First-principles data

Calculations on Hf2Co12P7 in P-6, No. 174 with r2SCAN yield an elastic constant C11 of 403 GPa, an elastic constant C12 of 164 GPa, an elastic constant C13 of 155 GPa, an elastic constant C33 of 372 GPa and an elastic constant C44 of 123 GPa.
With r2SCAN+U+rVV10, we obtain for CoHPO3·H2O in P1 a largest site-resolved magnetic moment of 2.53 Bohr magnetons, a net magnetization of 0.00 T and an energetic preference for ferromagnetism over the lowest-lying alternative ordering of -1 meV per magnetic atom.
Calculations on cubic SrTiO3 (100) grown on tetragonal InGaP2 (001) [zincblende (100)], coincidence cell 4 with r2SCAN+rVV10 with HSE06 band edges yield a barrier height for holes going from SrTiO3 to InGaP2 of -2.18 eV and a barrier height for electrons going from InGaP2 to SrTiO3 of -0.625 eV.
Calculations on Rb3Ta2AsS11 in Cc with r2SCAN+rVV10 yield a theoretical electronic band gap of 2.10 eV. Experiment gives it an optical gap of 2.21 eV (powder, electronic absorption spectroscopy).
With r2SCAN, we obtain for Cu8Zn2Ga in C2/m, No. 12 a principal EFG component V_zz at the Zn site of -0.70 ×10²¹ V/m², a η of the EFG at Zn of 0.26, a magnitude of C_Q(Zn) of 2.06 MHz, a Zn NQR frequency ν_NQR (highest line) of 0.610 MHz, a principal EFG component V_zz at the Ga site of 0.73 ×10²¹ V/m² and a η of the EFG at Ga of 0.55.
With r2SCAN+U, we obtain for CoFeCrO4 in Imma, No. 74 a Bader partial charge averaged over Co sites of 1.40 e, a Bader partial charge averaged over Fe sites of 1.80 e, a Bader partial charge averaged over Cr sites of 1.88 e and a Bader partial charge averaged over O sites of -1.27 e.
With r2SCAN, we obtain for Li2Ba2CeO5 in C2/m, No. 12 an average volume per atom of 15.1 Å^3/atom.
Calculations on the ZrPd2Cu(100) surface in I4/mmm, No. 139 (t_film = 3.9 Å) with PBEsol yield a workfunction of 4.30 eV.
With r2SCAN, we obtain for the CsV2OS2(102) surface in P4/mmm, No. 123 (outermost layer a half layer of V, subsurface S) a magnetization integrated within the sphere around each topmost V atom of 1.37 Bohr magnetons.
Calculations on NaMn3(HPO4)2(PO4) in C2/c, No. 15 with r2SCAN+U yield a separation of the two highest valence bands in the VBM spin channel of 0.09 eV.
Calculations on CaPdO3 in R-3, No. 148 with r2SCAN + SOC yield a spin splitting of the valence band of 0.00 meV, a spin-splitting parameter α of the valence band of 0.00 eV Å, a spin-orbit-induced spin splitting in the conduction band of 0.00 meV and a conduction band spin splitting parameter α_c of 0.00 eV Å.
Calculations on Bi3O3S in R-3 with r2SCAN, from the Fermi surface yield a mean intraband plasma frequency of 1.75 eV.
Calculations on substitutional Br in cubic diamond (C) with DD-RSH-CAM yield a trap level E_t − E_v (3+/2+) of 0.62 eV, a trap depth E_c − E_t (3+/2+) of 4.96 eV, a trap level E_t − E_v (2+/+) of 1.78 eV, a trap depth E_c − E_t (2+/+) of 3.79 eV, a trap level E_t − E_v (+/0) of 3.21 eV and a trap depth E_c − E_t (+/0) of 2.37 eV.
With r2SCAN, we obtain for CsLaS2 in R-3m, No. 166 (remark: doubtful) a hole effective mass m_h* harmonically averaged over directions of 0.845 m_0.
With r2SCAN, we obtain for Ti2TaPt in P4_2/mmc, No. 131 a shortest Ti–Ti distance of 2.52 Å, a shortest Ta–Ta distance of 2.56 Å and a Ti–Pt nearest-neighbor distance of 2.82 Å.
Calculations on Ta-ended Ta2N (10−11) covered by Ca (001) with r2SCAN+rVV10 yield a work of interfacial separation per unit area of 2.42 J/m2, a work of adhesion (capped at twice the metal surface energy) of 1.10 J/m2, a wetting angle θ of 0 ° and an interfacial distance of 1.73 Å.